{"formula": "Ca3AsBr3", "sg": "Pm-3m", "xc": "derived from G₀W₀@HSE06", "one-shot GW bandgap correction ΔEg on top of HSE06 [eV]": 1.22}
{"formula": "Ba5H2Se3F10", "sg": "P1", "xc": "derived from G₀W₀@HSE06", "one-shot GW bandgap correction ΔEg on top of HSE06 [eV]": 1.18}